[r²SCAN] MnCo₅Al₄ (P4/mmm): plasma energy ħω_p = 3.24 eV, rms Fermi velocity ⟨v_F²⟩^(1/2) = 4.24 ×10⁵ m/s, electrical resistivity times electron MFP = 23.2 ×10⁻¹⁶ Ω m², minimum plasma frequency = 2.54 eV, largest principal value of ωp = 3.54 eV, resistivity × MFP along the best axis = 19.5 ×10⁻¹⁶ Ω m²
[r²SCAN] Mg₄Rh₇Sb₆ (Im-3m): plasma energy ħω_p = 2.44 eV, rms Fermi velocity ⟨v_F²⟩^(1/2) = 3.78 ×10⁵ m/s, electrical resistivity times electron MFP = 34.0 ×10⁻¹⁶ Ω m²
[r²SCAN+rVV10] Ca2Y3Te6 (C2/m): plasma energy ħω_p = 2.62 eV, rms Fermi velocity ⟨v_F²⟩^(1/2) = 5.63 ×10⁵ m/s, electrical resistivity times electron MFP = 41.0 ×10⁻¹⁶ Ω m², minimum plasma frequency = 2.33 eV, largest principal value of ωp = 2.76 eV, resistivity × MFP along the best axis = 37.7 ×10⁻¹⁶ Ω m²
[r²SCAN] Ta2MoB6 (P6/mmm): plasma energy ħω_p = 5.94 eV, rms Fermi velocity ⟨v_F²⟩^(1/2) = 6.23 ×10⁵ m/s, electrical resistivity times electron MFP = 9.26 ×10⁻¹⁶ Ω m², minimum plasma frequency = 5.73 eV, largest principal value of ωp = 6.04 eV, resistivity × MFP along the best axis = 9.00 ×10⁻¹⁶ Ω m²
[r²SCAN] ScAuSi (Pnma): plasma energy ħω_p = 1.42 eV, rms Fermi velocity ⟨v_F²⟩^(1/2) = 2.70 ×10⁵ m/s, electrical resistivity times electron MFP = 69.9 ×10⁻¹⁶ Ω m², minimum plasma frequency = 1.05 eV, largest principal value of ωp = 1.66 eV, resistivity × MFP along the best axis = 51.5 ×10⁻¹⁶ Ω m²
[r²SCAN] ZnAm₆Si₂S₁₄ (P3): plasma energy ħω_p = 0.39 eV, rms Fermi velocity ⟨v_F²⟩^(1/2) = 0.60 ×10⁵ m/s, electrical resistivity times electron MFP = 239 ×10⁻¹⁶ Ω m², minimum plasma frequency = 0.20 eV, largest principal value of ωp = 0.61 eV, resistivity × MFP along the best axis = 112 ×10⁻¹⁶ Ω m²
[r²SCAN] Ni₄TiS₄ (I-42m): plasma energy ħω_p = 2.02 eV, rms Fermi velocity ⟨v_F²⟩^(1/2) = 1.85 ×10⁵ m/s, electrical resistivity times electron MFP = 25.4 ×10⁻¹⁶ Ω m², minimum plasma frequency = 1.87 eV, largest principal value of ωp = 2.09 eV, resistivity × MFP along the best axis = 23.5 ×10⁻¹⁶ Ω m²
[r²SCAN+rVV10] Sr₂CaGeN (P4/mmm): plasma energy ħω_p = 2.59 eV, rms Fermi velocity ⟨v_F²⟩^(1/2) = 3.27 ×10⁵ m/s, electrical resistivity times electron MFP = 25.8 ×10⁻¹⁶ Ω m², minimum plasma frequency = 2.12 eV, largest principal value of ωp = 3.34 eV, resistivity × MFP along the best axis = 14.5 ×10⁻¹⁶ Ω m²
[r²SCAN] LaY2Mg3Ir3 (Amm2): plasma energy ħω_p = 2.91 eV, rms Fermi velocity ⟨v_F²⟩^(1/2) = 3.62 ×10⁵ m/s, electrical resistivity times electron MFP = 23.6 ×10⁻¹⁶ Ω m², minimum plasma frequency = 2.76 eV, largest principal value of ωp = 3.14 eV, resistivity × MFP along the best axis = 20.8 ×10⁻¹⁶ Ω m²
[r²SCAN] SrZrIr₂Al (I-4m2): plasma energy ħω_p = 3.45 eV, rms Fermi velocity ⟨v_F²⟩^(1/2) = 4.43 ×10⁵ m/s, electrical resistivity times electron MFP = 19.7 ×10⁻¹⁶ Ω m², minimum plasma frequency = 3.20 eV, largest principal value of ωp = 3.56 eV, resistivity × MFP along the best axis = 18.7 ×10⁻¹⁶ Ω m²
[r²SCAN] Ba₂Pt₂Ag (Immm): plasma energy ħω_p = 3.43 eV, rms Fermi velocity ⟨v_F²⟩^(1/2) = 6.18 ×10⁵ m/s, electrical resistivity times electron MFP = 27.9 ×10⁻¹⁶ Ω m², minimum plasma frequency = 2.15 eV, largest principal value of ωp = 4.40 eV, resistivity × MFP along the best axis = 20.9 ×10⁻¹⁶ Ω m²
[r²SCAN] Tb2Pt7In16 (Cmmm): plasma energy ħω_p = 3.91 eV, rms Fermi velocity ⟨v_F²⟩^(1/2) = 5.71 ×10⁵ m/s, electrical resistivity times electron MFP = 20.2 ×10⁻¹⁶ Ω m², minimum plasma frequency = 2.55 eV, largest principal value of ωp = 5.53 eV, resistivity × MFP along the best axis = 10.9 ×10⁻¹⁶ Ω m²
[r²SCAN+rVV10] Y₅BiSe₅ (C2/m): plasma energy ħω_p = 3.47 eV, rms Fermi velocity ⟨v_F²⟩^(1/2) = 6.44 ×10⁵ m/s, electrical resistivity times electron MFP = 27.2 ×10⁻¹⁶ Ω m², minimum plasma frequency = 2.99 eV, largest principal value of ωp = 3.83 eV, resistivity × MFP along the best axis = 22.8 ×10⁻¹⁶ Ω m²
[r²SCAN] Y₃PtGa₃Sn₂ (P-62m): plasma energy ħω_p = 3.61 eV, rms Fermi velocity ⟨v_F²⟩^(1/2) = 5.12 ×10⁵ m/s, electrical resistivity times electron MFP = 20.6 ×10⁻¹⁶ Ω m², minimum plasma frequency = 3.45 eV, largest principal value of ωp = 3.68 eV, resistivity × MFP along the best axis = 20.1 ×10⁻¹⁶ Ω m²
[r²SCAN] TiBiSb (Ima2): plasma energy ħω_p = 1.80 eV, rms Fermi velocity ⟨v_F²⟩^(1/2) = 3.48 ×10⁵ m/s, electrical resistivity times electron MFP = 56.7 ×10⁻¹⁶ Ω m², minimum plasma frequency = 1.61 eV, largest principal value of ωp = 2.11 eV, resistivity × MFP along the best axis = 40.6 ×10⁻¹⁶ Ω m²
[r²SCAN] Ca₂Zn₃Al₄Sn (P-4m2): plasma energy ħω_p = 4.69 eV, rms Fermi velocity ⟨v_F²⟩^(1/2) = 9.10 ×10⁵ m/s, electrical resistivity times electron MFP = 21.8 ×10⁻¹⁶ Ω m², minimum plasma frequency = 2.03 eV, largest principal value of ωp = 5.56 eV, resistivity × MFP along the best axis = 15.8 ×10⁻¹⁶ Ω m²